Simulation summary

crystal  space group  system  theory  remark  result
cubic TiNiSn(110) with a cubic GaAs(110) overlayer  -  -  r2SCAN+rVV10 with HSE06 band edges  -  valence offset (film less substrate) -0.373 eV; conduction offset (film less substrate) 0.337 eV
vacancy-ordered double perovskite Cs2TeCl6  Fm-3m  holes  HSE06+SOC  -  Seebeck coefficient at 300 K (doping 1e+18 per cm³) 719 μV/K; Seebeck coefficient at 300 K (doping 1e+19 per cm³) 520 μV/K; Seebeck coefficient at 300 K (doping 1e+20 per cm³) 321 μV/K; Seebeck coefficient at 300 K (doping 1e+21 per cm³) 117 μV/K
Ti2Cu2Eu2Ba2O11  P4/mmm, tetragonal  -  r²SCAN  has imaginary modes  most imaginary phonon frequency -140 cm-1
C14 Mn2Ta  -  -  PBEsol+DMFT at 600 K with a fixed double counting, paramagnetic  -  paramagnet's gap by DMFT 0.0 eV; mass enhancement by DMFT 1.95; electronic heat capacity coefficient γ by DMFT, per formula unit 29.8 mJ/(mol K²); largest instantaneous local moment along one axis by DMFT 2.32 μB; lasting local moment by DMFT 1.10 μB
CsBrF6  R-3m  -  r²SCAN  -  energy of formation -1.62 eV per atom
CuSb2F12  P-1  -  r2SCAN+rVV10  -  exfoliation energy 18.5 meV/Å²; exfoliation energy 29 meV/atom; layer ionisation energy 9.36 eV
CuSi2P3  Cc, monoclinic  vanadium replacing Cu, in the growth limit that most favours this defect  r2SCAN with HSE06 band edges  -  formation energy with Fermi level in mid gap 1.73 eV
Au3NaK2C6  C2/m, monoclinic  -  r²SCAN  -  hole mass (harmonic mean over directions) 0.747 m_e; highest zone-centre vibration of the computed cell 2030 cm⁻¹; energy of mixing from NaAuC2 and KAuC2 in the P4/mmm structure 13.22 meV/atom